DFT results

With r2SCAN+U, we obtain for Li4MnTaO6 in C2 a mh* at 4° from [101] of 1.4 mₑ, a mh* along b of 3.5 mₑ and a mh* at 4° from [10−1] of 8.9 mₑ. Calculations on SnScCsCl6 in P312, No. 149 with r2SCAN+rVV10 yield an ab-plane hole mass of 13 mₑ and an effective mass of holes in the c direction of 44 mₑ. Calculations on Co3Ca5Si4O16 in P-1, No. 2 with r2SCAN+U yield a mh* along b of 1.6 mₑ and an effective mass of holes in the a direction of 5.0 mₑ. With r2SCAN, we obtain for NaN3 in C2/m a mh* along b of 1.9 mₑ, a mh* at 15° from [101] of 3.0 mₑ and a mh* at 5° from [10−1] of 9.1 mₑ. With r2SCAN, we obtain for double perovskite TiMgGd2O6 a mh* (2° from c*) of 2.1 mₑ, a mh* along b of 4.5 mₑ and a hole effective mass at 2° from the a axis of 5.2 mₑ. With r2SCAN, we obtain for NiRb3O2 in P41212, No. 92 an ab-plane hole mass of 25 mₑ and an effective mass of holes in the c direction of 23 mₑ. With r2SCAN+U, we obtain for CuMn2P2O8 in P-1, No. 2 a mh* at 22° from [101] of 1.3 mₑ, a mh* at 26° from [1−10] of 3.1 mₑ and a mh* at 21° from [110] of 17 mₑ. Calculations on Sr3CaTi4O12 in C2 with r2SCAN yield a mh* at 2° from [101] of 1.6 mₑ, a mh* along b of 1.6 mₑ and a mh* at 2° from [10−1] of 4.6 mₑ. Calculations on RhSbS4 in C2/m, No. 12 with r2SCAN+rVV10 yield a hole effective mass at 2° from the a axis of 0.96 mₑ, a mh* along b of 1.1 mₑ and a mh* (2° from c*) of 4.0 mₑ. With r2SCAN, we obtain for palladium metaarsenate in Pmna, No. 53 a mh* along b of 2.1 mₑ, an effective mass of holes in the c direction of 24 mₑ and an effective mass of holes in the a direction of 29 mₑ. With r2SCAN, we obtain for BaGePoO6 in P-6c2, No. 188 an ab-plane hole mass of 3.1 mₑ and an effective mass of holes in the c direction of 1.7 mₑ. Calculations on C12H14N4O5 in P-1, No. 2 with r2SCAN+rVV10 yield a mh* at 9° from [01−1] of 4.4 mₑ and a hole effective mass at 8° from the a axis of 15 mₑ.